Computed values

Task: estimate the DFT-r2SCAN result for Ba2LaBiO6 (space group No. 201).
Answer: density 6.96 g/cc

Task: estimate the DFT-r2SCAN result for Zr2TiO6 (space group No. 70).
Answer: density 4.51 g/cc, E_compound − E_competing phases 60 meV per atom and cohesive energy per atom 7.22 eV atom⁻¹